YTiInAl (P4mm) by DFT (PBEsol) (remark: not the ground state) → unit-cell volume (4 atoms) 82.44 Å³, volume per atom 20.61 Å³
PdRh2Ga3 (P4/mmm) by rSCAN → conventional cell volume (Z = 1) 83.66 Å³, volume per atom 13.94 Å³
Sn5C4O (R-3m) by DFT (PBEsol) → unit cell volume (hexagonal axes, Z = 3) 414.3 Å³, volume per atom 13.81 Å³
ZnBe3Te4 (I-42m) by r²SCAN+rVV10 → cell volume V 379.7 Å³, number of atoms in the cell 16
KMnBi (P4/nmm) by DFT (PBE) → unit-cell volume 188.4 Å³, number of formula units Z 2
O3-lithium cobalt dioxide by DFT (PBEsol) → conventional cell volume (hexagonal axes) 94.80 Å³, number of atoms in the cell 12, volume per atom 7.900 Å³
Na2PtSe2 (Cmc21) by r2SCAN meta-GGA → unit cell volume (Z = 4) 450.7 Å³
KAg3HfTe4 (P-43m) by r2SCAN meta-GGA → volume of the unit cell 319.2 Å³, number of formula units Z 1
Hf2Ni5N (Pmmm) by r2SCAN meta-GGA → unit cell volume (8 atoms) 98.56 Å³, volume per atom 12.32 Å³
Zr8Sn3Ge (I4mm) by r2SCAN meta-GGA → unit cell volume 535.5 Å³, number of formula units Z 2, volume per atom 22.31 Å³
Hf2N (dihafnium nitride) (P4_2/mnm) by DFT (PBEsol) → conventional cell volume (Z = 2) 90.50 Å³
Ca2HfZrO6 (C2/m) by MACE-MPA-0 (machine-learned potential) → cell volume V 258.3 Å³, number of formula units Z 2
Hf2SnTiO8 (I-42m) by WC → conventional cell volume 262.2 Å³, number of atoms in the cell 24
SnI3Cl3 (P-1) by r²SCAN+rVV10 → unit-cell volume 516.6 Å³, number of formula units Z 2
Na2CaGeCl6 (R3) by PET-OMAD-S (machine-learned potential) → cell volume (hexagonal axes, 30 atoms) 761.2 Å³
CdAc2O4 (I4/mmm) by SevenNet-0 (machine-learned potential) → cell volume 239.9 Å³, number of formula units Z 2
In2PdClBr3 (Amm2) by BLYP → cell volume V 531.9 Å³, number of atoms in the cell 14, volume per atom 38.00 Å³
Mg2NiSO3 (Amm2) by r2SCAN meta-GGA → unit cell volume 154.7 Å³, number of atoms in the cell 14
NiSi (nickel monosilicide) (C2/m) by HSE12s → unit cell volume 98.22 Å³, number of atoms in the cell 8
HgIn2S4 (mercury thioindate) (I-4) by DFT (PBEsol) → unit cell volume (Z = 2) 352.8 Å³
BaGeBr4 (P21) by r²SCAN+rVV10 → unit cell volume (Z = 2) 386.2 Å³, volume per atom 32.18 Å³
WC-type tantalum(IV) carbide (P-6m2) by SevenNet-0 (machine-learned potential) → volume of the unit cell (2 atoms) 23.29 Å³
wurtzite HgSe (P63mc) by PBE+D3(BJ) → cell volume (4 atoms) 118.4 Å³
Hf3CN2 (Cmcm) by PET-OMat-S (machine-learned potential) → unit cell volume (24 atoms) 287.1 Å³